{"formula": "As1 Sb1", "sg": "P2₁3, No. 198", "expt.": "As1 Sb1 (allemontite, R-3m): density 6.15 g/cm³", "xc": "r2SCAN", "density ρ [g/cm³]": 5.56, "atomization energy per atom [eV/atom]": 2.68}